{"formula": "Ni₃Pd₄Zn", "sg": "P4/mmm, no. 123", "case": "double counting: fixed, bands: r2scan, kelvin: 600", "xc": "r2SCAN+DMFT at 600 K with a fixed double counting", "magnetic-ion contribution to the states at the poorer edge of the DMFT gap (0 if there is no gap or a wide band sets it) [%]": 0.00}
{"formula": "Ti₂Cu₃", "sg": "I4/mmm, no. 139", "xc": "PBEsol+DMFT at 600 K with a fixed double counting", "magnetic-ion contribution to the states at the poorer edge of the DMFT gap (0 if there is no gap or a wide band sets it) [%]": 0.00}
{"formula": "Zr₂Mn₃Si", "sg": "P6₃/mmc, no. 194", "case": "double counting: fixed, bands: r2scan, kelvin: 600", "xc": "r2SCAN+DMFT at 600 K with a fixed double counting", "magnetic-ion contribution to the states at the poorer edge of the DMFT gap (0 if there is no gap or a wide band sets it) [%]": 0.00}
{"formula": "CaCo₂Zn₃", "sg": "P6/mmm, no. 191", "case": "double counting: fixed, bands: r2scan, kelvin: 600", "xc": "r2SCAN+DMFT at 600 K with a fixed double counting", "magnetic-ion contribution to the states at the poorer edge of the DMFT gap (0 if there is no gap or a wide band sets it) [%]": 0.00}
{"formula": "ullmannite-type PdSbS", "xc": "PBEsol+DMFT at 600 K with a fixed double counting", "magnetic-ion contribution to the states at the poorer edge of the DMFT gap (0 if there is no gap or a wide band sets it) [%]": 0.00}
{"formula": "L12 Fe₃Ge", "xc": "r2SCAN+DMFT at 600 K with a fixed double counting", "magnetic-ion contribution to the states at the poorer edge of the DMFT gap (0 if there is no gap or a wide band sets it) [%]": 0.00, "site-averaged persistent magnetic moment μ_Fe in DMFT [μB]": 1.67}
{"formula": "Sr2FeGaAsO3", "sg": "P4/nmm", "case": "double counting: following, bands: r2scan, kelvin: 600", "xc": "r2SCAN+DMFT at 600 K", "magnetic-ion contribution to the states at the poorer edge of the DMFT gap (0 if there is no gap or a wide band sets it) [%]": 0.00}
{"formula": "YCo2In", "sg": "Pmma", "xc": "r2SCAN+DMFT at 600 K with a fixed double counting", "magnetic-ion contribution to the states at the poorer edge of the DMFT gap (0 if there is no gap or a wide band sets it) [%]": 0.00}
{"formula": "Ti₃Cr₃GaGe₂", "sg": "P6̄2m, no. 189", "case": "double counting: fixed, bands: pbesol, kelvin: 600", "xc": "PBEsol+DMFT at 600 K with a fixed double counting", "magnetic-ion contribution to the states at the poorer edge of the DMFT gap (0 if there is no gap or a wide band sets it) [%]": 0.00}
{"formula": "Fe₂Ni", "sg": "Cmcm, no. 63", "xc": "PBEsol+DMFT at 600 K with a fixed double counting", "magnetic-ion contribution to the states at the poorer edge of the DMFT gap (0 if there is no gap or a wide band sets it) [%]": 0.00, "site-averaged persistent magnetic moment μ_Fe in DMFT [μB]": 2.04}
{"formula": "Nb₃V₂Te₄", "sg": "Cm, no. 8", "case": "double counting: fixed, bands: r2scan, kelvin: 600", "xc": "r2SCAN+DMFT at 600 K with a fixed double counting", "magnetic-ion contribution to the states at the poorer edge of the DMFT gap (0 if there is no gap or a wide band sets it) [%]": 0.00}
{"formula": "Nb₃V₂N₆", "sg": "P6₃/mcm, no. 193", "case": "double counting: fixed, bands: r2scan, kelvin: 600", "xc": "r2SCAN+DMFT at 600 K with a fixed double counting", "magnetic-ion contribution to the states at the poorer edge of the DMFT gap (0 if there is no gap or a wide band sets it) [%]": 0.00}
{"formula": "Ca2Sc2FeAl3", "sg": "P4/mmm", "case": "double counting: fixed, bands: r2scan, kelvin: 600", "xc": "r2SCAN+DMFT at 600 K with a fixed double counting", "magnetic-ion contribution to the states at the poorer edge of the DMFT gap (0 if there is no gap or a wide band sets it) [%]": 0.00, "site-averaged persistent magnetic moment μ_Fe in DMFT [μB]": 2.26}
{"formula": "Y₂Co₂SiC", "sg": "Immm, no. 71", "xc": "PBEsol+DMFT at 600 K with a fixed double counting", "magnetic-ion contribution to the states at the poorer edge of the DMFT gap (0 if there is no gap or a wide band sets it) [%]": 0.00}
{"formula": "Mn₅Ga₆", "sg": "C2/m, no. 12", "xc": "PBEsol+DMFT at 600 K with a fixed double counting", "magnetic-ion contribution to the states at the poorer edge of the DMFT gap (0 if there is no gap or a wide band sets it) [%]": 0.00, "site-averaged persistent magnetic moment μ_Mn in DMFT [μB]": 2.88}
{"formula": "Sr₃NiPt₅", "sg": "P3̄m1, no. 164", "case": "double counting: fixed, kelvin: 600", "xc": "PBEsol+DMFT at 600 K with a fixed double counting", "magnetic-ion contribution to the states at the poorer edge of the DMFT gap (0 if there is no gap or a wide band sets it) [%]": 0.00}
{"formula": "Co₈Ir", "sg": "I4/mmm, no. 139", "xc": "PBEsol+DMFT at 600 K with a fixed double counting", "magnetic-ion contribution to the states at the poorer edge of the DMFT gap (0 if there is no gap or a wide band sets it) [%]": 0.00}